Simulation summary

CrBiS₂ (R-3m)
functional: r2SCAN meta-GGA
largest spin moment within a sphere: 2.74 μB

Na3Li3CoCl8 (R-3m)
functional: r2SCAN+U
largest spin moment within a sphere: 2.69 μB

SnPt₆Rh (P4/mmm)
functional: r2SCAN meta-GGA
largest spin moment within a sphere: 1.12 μB

PaCoBiO₅ (C2/c)
functional: r2SCAN+U
largest spin moment within a sphere: 2.47 μB

Gd₄SiCl₆ (Pbam)
functional: r2SCAN+rVV10
largest spin moment within a sphere: 7.07 μB
best other order less best altermagnet: -9.7 meV per magnetic atom

Cs2BaPu2O7 (I4/mmm)
functional: r2SCAN+U
largest spin moment within a sphere: 2.66 μB
best other order less best altermagnet: -4.7 meV per magnetic atom

TiNa₂Cl₄ (Pbam)
functional: r2SCAN+U
largest spin moment within a sphere: 1.57 μB
best other order less best altermagnet: -7.8 meV per magnetic atom

Rh₆MnCr (P-6m2)
functional: r2SCAN meta-GGA
largest spin moment within a sphere: 3.71 μB

ScMn3C (Pm-3m)
functional: r2SCAN meta-GGA
largest spin moment within a sphere: 2.69 μB

AlCo₂Y₂ (C2/c)
functional: r2SCAN meta-GGA
largest spin moment within a sphere: 1.04 μB
best other order less best altermagnet: -6.7 meV per magnetic atom

InGeMoO₆ (P4₂nm)
functional: r2SCAN+U
largest spin moment within a sphere: 0.56 μB
mean spin splitting in the top 1 eV of filled states: 0.037 eV
mean spin splitting in the bottom 1 eV of empty states: 0.10 eV
best other order less best altermagnet: 2.5 meV per magnetic atom

Cu₂ZrY (P4/mmm)
functional: r2SCAN meta-GGA
largest spin moment within a sphere: 0.21 μB